First-principles data

- O4 Ta1 V1 (space group I4₁md, no. 109): GW (G₀W₀@r2SCAN) distance between the two spins' valence tops 2.56 eV, distance between the two spins' conduction bottoms 0.62 eV, quasiparticle weight at valence top 0.62, quasiparticle weight at conduction bottom 0.63